Calculated properties

SnHgAg<sub>2</sub>TeSe<sub>3</sub> (P1)
functional: HSE06 hybrid DFT
computed least direct gap: 0.52 eV

C<sub>7</sub>H<sub>8</sub>O<sub>3</sub> (P2<sub>1</sub>/c)
functional: r2SCAN+rVV10
computed least direct gap: 4.48 eV

Cs2CaCoCl6 (Fm-3m)
functional: HSE06 hybrid DFT
computed least direct gap: 4.58 eV

Fe<sub>2</sub>Cu<sub>3</sub>CaSb<sub>2</sub>O<sub>12</sub> (Pn-3)
functional: HSE06 hybrid DFT
computed least direct gap: 3.30 eV
computed band gap with spin-orbit coupling: 3.19 eV

Rb3Tm2ScTe6 (C2/m)
functional: HSE06 hybrid DFT
remark: 4f levels left out
computed least direct gap: 2.50 eV

SnS<sub>2</sub> (P6<sub>3</sub>/mmc)
functional: r2SCAN+rVV10
computed least direct gap: 1.92 eV
computed band gap with spin-orbit coupling: 1.70 eV
experiment: SnS2 (CdI2 type (C6), P-3m1): smallest direct gap 2.88 eV (direct transition, optical absorption); SnS2 (P-3m1): band gap 2.2 eV (298 K, direct)

ordered Sn<sub>0.5</sub>Ge<sub>0.5</sub>I<sub>2</sub> (P2/m)
functional: HSE06 hybrid DFT
computed least direct gap: 2.43 eV
computed band gap with spin-orbit coupling: 2.19 eV
computed least direct gap with spin-orbit coupling: 2.25 eV

PbFeO<sub>4</sub>B (Pnma)
functional: r2SCAN+U
computed least direct gap: 2.66 eV
computed band gap with spin-orbit coupling: 2.60 eV

ReCa<sub>2</sub>NaO<sub>6</sub> (P2<sub>1</sub>/c)
functional: HSE06 hybrid DFT
computed least direct gap: 3.75 eV
computed band gap with spin-orbit coupling: 3.54 eV
computed least direct gap with spin-orbit coupling: 3.67 eV

Sn<sub>2</sub>TeAt<sub>2</sub> (R-3m)
functional: r2SCAN+rVV10
computed least direct gap: 0.68 eV
computed band gap with spin-orbit coupling: 0.35 eV
computed least direct gap with spin-orbit coupling: 0.35 eV

Ga<sub>2</sub>AuAgSe<sub>4</sub> (I-4)
functional: HSE06 hybrid DFT
computed least direct gap: 0.83 eV
computed band gap with spin-orbit coupling: 0.77 eV
computed least direct gap with spin-orbit coupling: 0.77 eV

CaMg2P2 (P-3m1)
functional: HSE06 hybrid DFT
computed least direct gap: 3.20 eV

CrMnLaSr<sub>3</sub>O<sub>8</sub> (Amm2)
functional: HSE06 hybrid DFT
computed least direct gap: 3.60 eV

In<sub>8</sub>BeZn<sub>5</sub>PbSe<sub>20</sub> (I-4)
functional: HSE06 hybrid DFT
computed least direct gap: 1.14 eV

CrP<sub>4</sub>O<sub>12</sub> (P-1)
functional: HSE06 hybrid DFT
computed least direct gap: 1.48 eV

GaInSr<sub>2</sub>S<sub>5</sub> (Cmc2<sub>1</sub>)
functional: r2SCAN meta-GGA
computed least direct gap: 2.33 eV

MnGdKTe<sub>3</sub> (Cmcm)
functional: HSE06 hybrid DFT
computed least direct gap: 2.30 eV
computed band gap with spin-orbit coupling: 1.95 eV

Cu2ZnSiTe2S2 (C2)
functional: HSE06 hybrid DFT
computed least direct gap: 1.78 eV

ordered Mg<sub>0.5</sub>Zn<sub>0.5</sub>PS<sub>3</sub> (P-31c)
functional: HSE06+D3
computed least direct gap: 3.78 eV
density: 2.97 g/cm³
energy above competing phases: 0 meV/atom

Na2TlBr5 (Cmcm)
functional: HSE06 hybrid DFT
computed least direct gap: 1.63 eV
computed band gap with spin-orbit coupling: 1.55 eV
computed least direct gap with spin-orbit coupling: 1.62 eV

SnCdCu<sub>2</sub>Te<sub>4</sub> (I-42m)
functional: HSE06 hybrid DFT
computed least direct gap: 0.71 eV
computed band gap with spin-orbit coupling: 0.46 eV
computed least direct gap with spin-orbit coupling: 0.46 eV

PuAgKSe<sub>3</sub> (Cmcm)
functional: HSE06 hybrid DFT
computed least direct gap: 1.14 eV

YbNaFr<sub>2</sub>I<sub>6</sub> (Fm-3m)
functional: HSE06 hybrid DFT
computed least direct gap: 1.44 eV

Cu<sub>4</sub>Lu<sub>4</sub>Rb<sub>2</sub>S<sub>9</sub> (C2/m)
functional: r2SCANh
computed least direct gap: 2.08 eV
computed band gap with spin-orbit coupling: 1.90 eV
density: 5.90 g/cm³
energy above competing phases: -1 meV/atom